DFT results

1. tetragonal Ba2FeNbO6 (P4/mmm): r²SCAN (remark: not the ground state) total magnetic moment per formula unit 4.75 μB
2. Fe8H3 (Pbam): PBEsol magnetic moment per formula unit 0.00 μB
3. tetragonal Pt4Ni (I4/m): PBEsol+SOC net moment per formula unit 0.92 μB
4. monoclinic VWO4 (Pc): PBEsol total magnetic moment per formula unit 1.06 μB
5. triclinic CuS2O7 (P-1): AM05 (remark: doubtful: a missing or small moment may come from starting with too little spin, or none) net moment 0.00 μB/formula unit
6. triclinic Fe2V4O13 (P-1): r²SCAN+U total magnetic moment 0.00 μB per formula unit
7. AgZn2AlTe4 (I-4): HSE06+D3 magnetic moment 0.00 μB per formula unit
8. monoclinic Na7Co2O6 (C2/c): r²SCAN+D4 (remark: in its own antiferromagnetic order) total magnetization per formula unit 0.00 μ_B